Simulation summary

1. nickel hafnium zirconium sulfide (Ni2HfZrS6) in P-3m1: r2SCAN+rVV10 net spin moment 0.00 μB per atom
2. hafnium niobium selenide (HfNb3Se2) in Cm: r2SCAN+rVV10 net spin moment 0.00 μB per atom
3. potassium vanadium chloride (K2VCl6) in Immm: r2SCAN+U+rVV10 net spin moment 0.11 μB per atom
4. CaLaFeSnO6 in P21: r2SCAN+U net spin moment 0.00 μB per atom